DFT results

Formula; Space group; Functional; Result
SrBi2; Cmcm; r2SCAN+rVV10; "charge-current spin polarization Pj (majority spin positive) 0.00 %; rms Fermi velocity 9.18 10⁵ m/s; smallest principal value of the plasma frequency tensor 1.50 eV; ρλ product 26.0 10⁻¹⁶ Ω m²; ρλ along the best axis 18.4 10⁻¹⁶ Ω m²; ρλ along the worst axis 114.6 10⁻¹⁶ Ω m²"
orthorhombic Zr3GaC; Cmcm, orthorhombic; r²SCAN; "charge-current spin polarization Pj (majority spin positive) 0.00 %; smallest principal value of the plasma frequency tensor 2.49 eV; highest Drude plasma frequency along any direction 5.39 eV; ρλ product 14.6 10⁻¹⁶ Ω m²; ρλ along the best axis 7.9 10⁻¹⁶ Ω m²; ρλ along the worst axis 29.3 10⁻¹⁶ Ω m²"